First-principles data

Q: What does DFT (PBEsol) give for Cu$_{8}$Ni$_{3}$PdSi$_{4}$ (#71)?
A: The unit cell volume is 365.9 Å³, the number of formula units Z is 2 and the volume per atom is 11.43 Å³.

Q: What does PET-MAD-S 1.6 (machine-learned potential) give for AsCuFPb (#129)?
A: The unit cell volume is 145.4 Å³ and the number of formula units Z is 2.

Q: What does DFT (r2SCAN) give for ScReC2 (P63/mmc)?
A: The unit cell volume (8 atoms) is 85.60 Å³ and the volume per atom is 10.70 Å³.

Task: estimate the HSE06+D3 result for C$_{16}$H$_{22}$Br$_{6}$F$_{2}$N$_{2}$Pb (#2).
Answer: cell volume V (49 atoms) 627.6 Å³